MgZn4O5 [Cm] by DFT (PBEsol) → cell volume V 236.9 Å³, number of formula units Z 2
SnAuMg2 [F-43m] by DFT (PBEsol) → unit-cell volume (16 atoms) 326.1 Å³, volume per atom 20.38 Å³
MoTiS4 [P-6m2] by vdW-DF2 → cell volume V (Z = 1) 123.4 Å³, volume per atom 20.57 Å³
GaSrSiH [P3m1] by DFT (r2SCAN) → unit-cell volume (4 atoms) 74.99 Å³
GaIn2B3N6 [P-6] by rev-vdW-DF2 → unit cell volume (12 atoms) 159.8 Å³
C4H6N4O3Te2 [P-1] by HSE06+D3(BJ) → volume of the conventional unit cell (38 atoms) 465.1 Å³, volume per atom 12.24 Å³
Cs2CuNbSe4 [Fddd] by r2SCAN+D3 → volume of the unit cell (64 atoms) 2120 Å³
KC [P-62m] by PET-MAD-S 1.6 (machine-learned potential) → unit cell volume 287.3 Å³, number of formula units Z 6
CaHPO4 [Cc] by DFT (r2SCAN) → cell volume (Z = 4) 302.7 Å³
AuLaGe [P6_3mc] by DFT (r2SCAN) → unit-cell volume (6 atoms) 143.6 Å³
NbVFe [Imma] by PET-OMat-S (machine-learned potential) → volume of the conventional unit cell (Z = 4) 169.2 Å³
NbI4 [Cc] by r2SCAN+rVV10 → cell volume V (40 atoms) 1431 Å³